Calculated properties

Q: What does DFT (PBEsol) give for In6BiSbTe4 in C2/m?
A: The unit-cell volume is 694.2 Å³ and the number of formula units Z is 2.

Q: What does MACE-MPA-0 (machine-learned potential) give for ErPt5 in P6/mmm?
A: The unit-cell volume (6 atoms) is 109.8 Å³.

Q: What does r2SCAN+rVV10 give for monoclinic Ga$_2$O$_5$Se in C2/m?
A: The unit-cell volume (64 atoms) is 757.8 Å³.

Q: What does r2SCAN meta-GGA give for tetragonal Co$_4$Zn in I4/m?
A: The unit-cell volume is 112.5 Å³ and the number of atoms in the cell is 10.

Task: estimate the r2SCAN+U result for monoclinic F$_6$Mn$_2$Na$_4$O$_7$P$_2$ in P2/c.
Answer: unit-cell volume 508.6 Å³ and number of formula units Z 2

Task: estimate the DFT (PBEsol) result for cubic O$_2$Sn in Fd-3m.
Answer: unit-cell volume 691.6 Å³ and number of atoms in the cell 24

Task: estimate the HSE06 hybrid DFT result for orthorhombic Co$_2$Mn$_3$O$_8$ in Pmn2$_1$.
Answer: unit-cell volume 261.6 Å³ and number of atoms in the cell 26

Q: What does HSE06 hybrid DFT give for tetragonal Ge$_2$HfTaV$_2$ in P4mm?
A: The unit-cell volume is 93.98 Å³ and the number of formula units Z is 1.

Task: estimate the r2SCAN+U+rVV10 result for monoclinic FeNiO$_2$ in C2/m.
Answer: unit-cell volume 76.80 Å³ and number of atoms in the cell 8

Task: estimate the PET-OMat-S (machine-learned potential) result for monoclinic Cu$_2$Se$_3$Si in Cc.
Answer: unit-cell volume (Z = 4) 510.8 Å³

Task: estimate the r2SCAN meta-GGA result for HfZrSn2As2 in Ima2.
Answer: unit-cell volume 1036 Å³, number of formula units Z 8 and volume per atom 21.58 Å³

Q: What does HSEsol give for Ag3CuS2 in I41/amd?
A: The unit-cell volume is 850.1 Å³ and the number of formula units Z is 8.

Task: estimate the PBEsol+D3(BJ) result for cubic AsBiN$_2$Sr$_6$ in Fm-3m.
Answer: unit-cell volume (Z = 4) 1029 Å³

Task: estimate the HSE06 hybrid DFT result for cubic CaF$_6$Ti in Fm-3m.
Answer: unit-cell volume (Z = 4) 562.6 Å³ and volume per atom 17.58 Å³

Task: estimate the HSE06 hybrid DFT result for Pb4SnS3TeSe in Imm2.
Answer: unit-cell volume (Z = 2) 571.7 Å³ and volume per atom 28.58 Å³

Task: estimate the DFT (PBEsol) result for cubic MgO$_6$Sr$_2$U in Fm-3m.
Answer: unit-cell volume (Z = 4) 550.0 Å³